First-principles data

r²SCAN gives Sc6Pt5 (space group Immm) a mean Bader charge (Sc) of 1.63 e and a mean Bader charge (Pt) of -1.96 e.
r²SCAN+rVV10 gives Li3VSe4 (space group P-43m) an energy above hull of 59 meV/atom, a cohesive energy of 3.64 eV/atom and a density of 2.86 g/cm³.
r²SCAN + SOC predicts that Zr3MoCo8 (space group R3m) has a spin magnetisation of 0.82 T.
M05-2X predicts that GaBPSb (space group I212121) has a calculated smallest direct gap of 2.754 eV.
r²SCAN predicts that orthorhombic MgNiGa<sub>4</sub> (space group Cmcm, no. 63) has a mean Bader basin volume (Mg) of 6.5 Å³, a mean Bader basin volume (Ni) of 16.1 Å³ and a mean Bader basin volume (Ga) of 18.4 Å³.
r²SCAN gives rhombohedral K<sub>4</sub>MgTi<sub>3</sub>S<sub>8</sub> (space group R-3m, no. 166) a density of 2.83 g/cm³, an energy above competing phases of 47 meV/atom, a cohesive energy of 4.25 eV/atom and a states at Fermi level of 0.25 per eV per atom.
r²SCAN+U predicts that monoclinic Sr<sub>2</sub>CrMoO<sub>6</sub> (space group P2<sub>1</sub>/c, no. 14) has an energy above hull of 0.0 meV/atom and a density of 5.77 g/cm³.
PBEsol+U+D3(BJ)-ATM predicts that tetragonal VNbO<sub>5</sub> (space group P4/nmm, no. 129) has a calculated smallest direct gap of 1.696 eV.
mBEEF gives the (110) surface plane of cubic Cr<sub>2</sub>FeAl (space group F-43m, no. 216) (6.0 Å film) (remark: doubtful) a magnetic moment of 0.66 μB/atom.
r²SCAN+rVV10 predicts that monoclinic CoPtSb<sub>6</sub> (space group C2/m, no. 12) has a volume of 24.7 Å³/atom.
r²SCAN+rVV10 gives orthorhombic antimony trisulfide (100) with a tetragonal Nb<sub>3</sub>Si<sub>2</sub>(110) overlayer a shortest distance across of 2.10 Å and an interface dipole of -0.12 eV.
HSE06 gives a Ta dopant on a Zr site neighboring a Mg dopant on a Zr site (Ta<sub>Zr</sub>–Mg<sub>Zr</sub>) in m-ZrO<sub>2</sub> a metastable transition level above valence band (0/-1) of 0.85 eV and a metastable transition level below conduction band (0/-1) of 4.36 eV.
r²SCAN predicts that SrMg7Ag5 (space group Imm2) has an elastic constant (C11) of 107 GPa, an elastic constant (C12) of 35.7 GPa, an elastic constant (C13) of 28.0 GPa, an elastic constant (C22) of 107 GPa, an elastic constant (C23) of 23.3 GPa and an elastic constant (C33) of 104 GPa.
r²SCANh predicts that kuksite (Pb<sub>3</sub>Zn<sub>3</sub>(TeO<sub>6</sub>)(PO<sub>4</sub>)<sub>2</sub>) has a magnetic moment of 0.00 μB/atom.
r²SCAN gives orthorhombic HfZrNiCu (space group Amm2, no. 38) a unscreened plasma energy of free electrons of 3.25 eV, a least unscreened plasma energy over polarisations of 2.94 eV, a lowest plasmon of 15.03 eV, a plasmonic quality −ε1/ε2 at 633 nm of 0.19, a sunlight absorbed by an opaque piece of 41 % and a daylight through a 10 nm film of 27 %.
HSE06 + SOC predicts that CB electrons in monoclinic CaP<sub>2</sub>N<sub>4</sub> (space group Cc, no. 9) has a Seebeck coefficient at 600 K (doping 1e+18 per cm³) of -675 μV/K, a Seebeck coefficient at 600 K (doping 1e+19 per cm³) of -478 μV/K, a Seebeck coefficient at 600 K (doping 1e+20 per cm³) of -290 μV/K and a Seebeck coefficient at 600 K (doping 1e+21 per cm³) of -144 μV/K.
HSE06 predicts that PtC10N2H8Cl4 (space group P-1) has a calculated band gap of 3.66 eV.
r²SCAN gives rhombohedral Na<sub>4</sub>RhPu<sub>3</sub>S<sub>8</sub> (space group R-3m, no. 166) a hole mass (in the ab plane) of 41 m_e.
r²SCAN predicts that T2-phase Ta<sub>5</sub>GeB<sub>2</sub> has a states at the Fermi level of 0.30 per eV per atom.
r²SCAN predicts that cubic TiFe<sub>4</sub>Zn (space group F-43m, no. 216) has a site moments (Ti) of -1.23 μB, a site moments (Fe) of 2.44 μB and a site moments (Zn) of -0.11 μB.
Boltzmann equation in r²SCAN, with Al's mass set to 112.4 gives tetragonal ZnAl<sub>2</sub>GeSb<sub>4</sub> (space group I-42m, no. 121) (temperature: 300, mass of: Al, mass: 112.4) a mean lattice thermal conductivity at 300 K by the Boltzmann equation in r2SCAN, with one element's mass changed of 18.32 W/(m K), a lattice thermal conductivity in its best direction at 300 K by the Boltzmann equation in r2SCAN, with one element's mass changed of 18.48 W/(m K), a lattice thermal conductivity in its worst direction at 300 K by the Boltzmann equation in r2SCAN, with one element's mass changed of 17.99 W/(m K), a ratio of the best direction's lattice thermal conductivity to the worst's at 300 K by the Boltzmann equation in r2SCAN, with one element's mass changed of 1.03, a mean lattice thermal conductivity with one isotope of each element at 300 K by the Boltzmann equation in r2SCAN, with one element's mass changed of 18.55 W/(m K) and a mean width of the phonons, as a share of their frequency, at 300 K by the Boltzmann equation in r2SCAN, with one element's mass changed of 0.67 %.
PBEsol+D3(BJ) predicts that Cd4HgS3Te2 (space group R3m) (+4.5% shear strain between [11-20] and [1-100]) has an energy relative to the unstrained cell of 2.655 meV/atom and a shear stress of 0.710 GPa.
r²SCAN+rVV10 predicts that monoclinic Cu<sub>2</sub>ZnSiSeS<sub>3</sub> (space group Cm, no. 8) has a formation energy of -0.62 eV/atom.
LC-ωPBE predicts that half-Heusler LiZnP (on the r2SCAN structure) has a calculated least direct gap of 7.12 eV.